Calculated properties

| Compound | Space group | Theory | Ratio of absorption cross-section to particle volume for a small sphere suspended in water at wavelengths of 400 to 700 nm [μm²/μm³] | Ratio of absorption cross-section to particle volume for a small sphere suspended in water at wavelengths of 700 to 1350 nm [μm²/μm³] |
|---|---|---|---|---|
| Ba₂Pd₅Ge₄ | Cmce, No. 64 | r2SCAN meta-GGA | 21 | 7.1 |
| La₂Ni₃AlSi₄ | P4̄m2, No. 115 | r2SCAN meta-GGA | 14 | 7.0 |
| HoRhGe2 | Immm | r2SCAN meta-GGA | 14 | 6.6 |
| Ba₂Pd₄PtSn₃ | P4̄m2, No. 115 | r2SCAN meta-GGA | 30 | 7.2 |
| CuGaAl₂ | Cmcm, No. 63 | r2SCAN meta-GGA | 5.9 | 1.9 |
| Pd9AgSb2 | P4/mmm | r2SCAN meta-GGA | 15 | 3.1 |
| PdSnTe₄ | P2/m, No. 10 | r2SCAN+rVV10 | 18 | 2.7 |
| MnFe₂Co | I4/mmm, No. 139 | r2SCAN meta-GGA | 9.0 | 3.6 |
| Zr₂PtGa₂ | C2/m, No. 12 | r2SCAN meta-GGA | 16 | 5.9 |
| CrMnRu | Imma | r2SCAN meta-GGA | 8.2 | 2.6 |
| SrAu₄Si | Cmcm, No. 63 | r2SCAN meta-GGA | 25 | 4.0 |
| Ni₂ZnSi₂ | P3̄m1, No. 164 | r2SCAN meta-GGA | 13 | 7.9 |
| HfRhAs | Pnma, No. 62 | r2SCAN meta-GGA | 11 | 2.7 |
| YCu2Al9 | I41/amd | r2SCAN meta-GGA | 8.3 | 1.8 |
| DyH₃ | P3̄c1, No. 165 | r2SCAN meta-GGA | 3.8 | 0.01 |
| Sc₄GaC₂Bi | P6̄m2, No. 187 | r2SCAN meta-GGA | 19 | 6.1 |
| Ba3AgGa2 | Cmmm | r2SCAN meta-GGA | 30 | 6.2 |
| Mg7Sb | Fm-3m | r2SCAN meta-GGA | 7.6 | 3.0 |
| Nb₂W₅ | R3̄m, No. 166 | r2SCAN meta-GGA | 12 | 4.1 |
| ScAsSe | I4/mmm, No. 139 | r2SCAN meta-GGA | 15 | 6.0 |
| Y4PtSn8 | Pmm2 | r2SCAN meta-GGA | 14 | 5.7 |
| Pd₂InGe | P2₁/m, No. 11 | r2SCAN meta-GGA | 18 | 5.9 |
| La₂Pd₅Zn₃ | Ibam, No. 72 | r2SCAN meta-GGA | 17 | 5.8 |
| Y3Sc | P-6m2 | r2SCAN meta-GGA | 19 | 5.8 |